We ran r2SCAN on rhombohedral Sn₂Na₅ (space group R3̄m, No. 166) and found that its rms displacement along one axis at 298 K (Na) is 0.211 Å and its rms displacement along one axis at 298 K (Sn) is 0.150 Å. When LiInP2O7 (space group P21) is calculated with r2SCAN, the rms displacement along one axis at 298 K (Li) is 0.126 Å, the rms displacement along one axis at 298 K (In) is 0.077 Å, the rms displacement along one axis at 298 K (P) is 0.076 Å and the rms displacement along one axis at 298 K (O) is 0.103 Å. When tetragonal ordered CdTe₀.₅Se₀.₅ (space group I4̄2d, No. 122) is calculated with r2SCAN+rVV10, the rms displacement along one axis at 298 K (Cd) is 0.154 Å, the rms displacement along one axis at 298 K (Te) is 0.133 Å and the rms displacement along one axis at 298 K (Se) is 0.131 Å. When rhombohedral Sn₃Ag₄Se₈ (space group R3̄m, No. 166) is calculated with r2SCAN+rVV10, the rms displacement along one axis at 298 K (Ag) is 0.164 Å, the rms displacement along one axis at 298 K (Sn) is 0.126 Å and the rms displacement along one axis at 298 K (Se) is 0.127 Å. When monoclinic ordered Rb₀.₅K₀.₅NO₃ (space group C2/c, No. 15) is calculated with r2SCAN, the rms displacement along one axis at 298 K (Rb) is 0.182 Å, the rms displacement along one axis at 298 K (K) is 0.173 Å, the rms displacement along one axis at 298 K (N) is 0.177 Å and the rms displacement along one axis at 298 K (O) is 0.216 Å. We ran r2SCAN+rVV10 on orthorhombic ordered GeSe₀.₅S₀.₅ (space group Pmc2₁, No. 26) and found that its rms displacement along one axis at 298 K (Ge) is 0.121 Å, its rms displacement along one axis at 298 K (Se) is 0.112 Å and its rms displacement along one axis at 298 K (S) is 0.116 Å. When CdZnSn2As4 (space group I-4) is calculated with r2SCAN+rVV10, the rms displacement along one axis at 298 K (Cd) is 0.125 Å, the rms displacement along one axis at 298 K (Zn) is 0.120 Å, the rms displacement along one axis at 298 K (Sn) is 0.101 Å and the rms displacement along one axis at 298 K (As) is 0.102 Å. We ran r2SCAN on rhombohedral ZrHf₂C₂ (space group R3̄m, No. 166) and found that its rms displacement along one axis at 298 K (Hf) is 0.059 Å, its rms displacement along one axis at 298 K (Zr) is 0.056 Å and its rms displacement along one axis at 298 K (C) is 0.067 Å. When tetragonal MnYSi (space group P4/nmm, No. 129) is calculated with r2SCAN, the rms displacement along one axis at 298 K (Y) is 0.072 Å, the rms displacement along one axis at 298 K (Mn) is 0.076 Å and the rms displacement along one axis at 298 K (Si) is 0.077 Å. We ran r2SCAN+U on monoclinic TiMnLa₂O₆ (space group P2₁/c, No. 14) and found that its rms displacement along one axis at 298 K (La) is 0.076 Å, its rms displacement along one axis at 298 K (Mn) is 0.072 Å, its rms displacement along one axis at 298 K (Ti) is 0.065 Å and its rms displacement along one axis at 298 K (O) is 0.087 Å. We ran r2SCAN on NaI3O8 (space group P-4) and found that its rms displacement along one axis at 298 K (Na) is 0.152 Å, its rms displacement along one axis at 298 K (I) is 0.111 Å and its rms displacement along one axis at 298 K (O) is 0.146 Å. When Y3ScO6 (space group R-3) is calculated with r2SCAN, the rms displacement along one axis at 298 K (Y) is 0.063 Å, the rms displacement along one axis at 298 K (Sc) is 0.065 Å and the rms displacement along one axis at 298 K (O) is 0.075 Å. We ran r2SCAN on MnScInS4 (space group Imma) and found that its rms displacement along one axis at 298 K (Mn) is 0.122 Å, its rms displacement along one axis at 298 K (Sc) is 0.102 Å, its rms displacement along one axis at 298 K (In) is 0.098 Å and its rms displacement along one axis at 298 K (S) is 0.100 Å. When β-lithium arsenate is calculated with r2SCAN, the rms displacement along one axis at 298 K (Li) is 0.105 Å, the rms displacement along one axis at 298 K (As) is 0.071 Å and the rms displacement along one axis at 298 K (O) is 0.088 Å. When monoclinic InSr₂SbO₆ (space group P2₁/c, No. 14) is calculated with r2SCAN, the rms displacement along one axis at 298 K (Sr) is 0.083 Å, the rms displacement along one axis at 298 K (In) is 0.059 Å, the rms displacement along one axis at 298 K (Sb) is 0.053 Å and the rms displacement along one axis at 298 K (O) is 0.089 Å. When Ag2CdSiS4 (space group Pmn21) is calculated with r2SCAN, the rms displacement along one axis at 298 K (Ag) is 0.180 Å, the rms displacement along one axis at 298 K (Cd) is 0.144 Å, the rms displacement along one axis at 298 K (Si) is 0.105 Å and the rms displacement along one axis at 298 K (S) is 0.126 Å. We ran r2SCAN on trigonal Mg₂K₂Si₂O₇ (space group P3̄1m, No. 162) and found that its rms displacement along one axis at 298 K (K) is 0.092 Å, its rms displacement along one axis at 298 K (Mg) is 0.072 Å, its rms displacement along one axis at 298 K (Si) is 0.057 Å and its rms displacement along one axis at 298 K (O) is 0.075 Å. We ran r2SCAN on chalcopyrite copper gallium diselenide and found that its rms displacement along one axis at 298 K (Cu) is 0.125 Å, its rms displacement along one axis at 298 K (Ga) is 0.098 Å and its rms displacement along one axis at 298 K (Se) is 0.094 Å. We ran r2SCAN on cubic lithium sulfide and found that its rms displacement along one axis at 298 K (Li) is 0.120 Å and its rms displacement along one axis at 298 K (S) is 0.090 Å. When monoclinic K₄P₂S₆·4H₂O (space group P2₁/c, No. 14) is calculated with r2SCAN, the rms displacement along one axis at 298 K (K) is 0.172 Å, the rms displacement along one axis at 298 K (H) is 0.213 Å, the rms displacement along one axis at 298 K (P) is 0.123 Å, the rms displacement along one axis at 298 K (O) is 0.172 Å and the rms displacement along one axis at 298 K (S) is 0.150 Å. We ran r2SCAN+rVV10 on orthorhombic Bi₂MgSr₂ (space group Cmc2₁, No. 36) and found that its rms displacement along one axis at 298 K (Sr) is 0.134 Å, its rms displacement along one axis at 298 K (Mg) is 0.125 Å and its rms displacement along one axis at 298 K (Bi) is 0.120 Å. We ran r2SCAN+U on CuCoF7 (space group Imma) and found that its rms displacement along one axis at 298 K (Cu) is 0.096 Å, its rms displacement along one axis at 298 K (Co) is 0.102 Å and its rms displacement along one axis at 298 K (F) is 0.137 Å. We ran r2SCAN on Be2GeSiAs4 (space group I-4) and found that its rms displacement along one axis at 298 K (Be) is 0.092 Å, its rms displacement along one axis at 298 K (Ge) is 0.079 Å, its rms displacement along one axis at 298 K (Si) is 0.078 Å and its rms displacement along one axis at 298 K (As) is 0.077 Å. We ran r2SCAN on Y3ONS2 (space group C2/m) and found that its rms displacement along one axis at 298 K (Y) is 0.070 Å, its rms displacement along one axis at 298 K (O) is 0.076 Å, its rms displacement along one axis at 298 K (N) is 0.077 Å and its rms displacement along one axis at 298 K (S) is 0.085 Å. We ran r2SCAN on orthorhombic SnCrLiS₄ (space group Imma, No. 74) and found that its rms displacement along one axis at 298 K (Li) is 0.123 Å, its rms displacement along one axis at 298 K (Cr) is 0.080 Å, its rms displacement along one axis at 298 K (Sn) is 0.088 Å and its rms displacement along one axis at 298 K (S) is 0.087 Å. We ran r2SCAN on cubic IrCo₇ (space group Fm3̄m, No. 225) and found that its rms displacement along one axis at 298 K (Co) is 0.066 Å and its rms displacement along one axis at 298 K (Ir) is 0.053 Å. We ran r2SCAN+rVV10 on orthorhombic Na₂S·5H₂O (space group Cmcm, No. 63) and found that its rms displacement along one axis at 298 K (Na) is 0.145 Å, its rms displacement along one axis at 298 K (O) is 0.154 Å, its rms displacement along one axis at 298 K (H) is 0.198 Å and its rms displacement along one axis at 298 K (S) is 0.128 Å. We ran r2SCAN on tetragonal Cr₁₂Ga₂Zn₃S₂₄ (space group I4̄m2, No. 119) and found that its rms displacement along one axis at 298 K (Zn) is 0.088 Å, its rms displacement along one axis at 298 K (Ga) is 0.079 Å, its rms displacement along one axis at 298 K (Cr) is 0.075 Å and its rms displacement along one axis at 298 K (S) is 0.078 Å. When Ti10Ga6N (space group P-31m) is calculated with r2SCAN, the rms displacement along one axis at 298 K (Ti) is 0.074 Å, the rms displacement along one axis at 298 K (Ga) is 0.079 Å and the rms displacement along one axis at 298 K (N) is 0.071 Å. When monoclinic RuZnLaSrO₆ (space group Pc, No. 7) is calculated with r2SCAN, the rms displacement along one axis at 298 K (Sr) is 0.084 Å, the rms displacement along one axis at 298 K (La) is 0.081 Å, the rms displacement along one axis at 298 K (Zn) is 0.076 Å, the rms displacement along one axis at 298 K (Ru) is 0.060 Å and the rms displacement along one axis at 298 K (O) is 0.089 Å. We ran r2SCAN on hexagonal Ru₂MgBa₃O₉ (space group P6₃/mmc, No. 194) and found that its rms displacement along one axis at 298 K (Ba) is 0.082 Å, its rms displacement along one axis at 298 K (Mg) is 0.072 Å, its rms displacement along one axis at 298 K (Ru) is 0.058 Å and its rms displacement along one axis at 298 K (O) is 0.086 Å. When La3Cu3Sb4 (space group I-43d) is calculated with r2SCAN, the rms displacement along one axis at 298 K (La) is 0.083 Å, the rms displacement along one axis at 298 K (Cu) is 0.098 Å and the rms displacement along one axis at 298 K (Sb) is 0.079 Å.